Calculated properties

| crystal | symmetry | theory | result |
|---|---|---|---|
| ScCuS2 | R-3m | DFT-PBEsol | cell volume (hexagonal axes, Z = 3) 253.6 Å³ |
| Co2Pd3Ni3 | Pmmm | GAM | cell volume 104.9 Å³; number of atoms in the cell 8 |
| ThWSn2 | Pnma | r²SCAN+rVV10 | cell volume (Z = 4) 392.0 Å³; volume per atom 24.50 Å³ |
| Ca2Ag | Pnma | DFT-r2SCAN | cell volume 397.9 Å³; number of formula units Z 4; volume per atom 33.16 Å³ |
| NaTaN2 | R-3m | DFT-PBEsol | cell volume (hexagonal axes, 12 atoms) 141.8 Å³ |
| antifluorite Na2Te | - | AM05 | cell volume (Z = 4) 391.2 Å³ |
| LuScTe2 | R-3m | DFT-r2SCAN | cell volume (hexagonal axes, Z = 3) 318.5 Å³; volume per atom 26.54 Å³ |
| LaCoH6 | R-3m | BLYP | cell volume (hexagonal axes, Z = 3) 215.5 Å³ |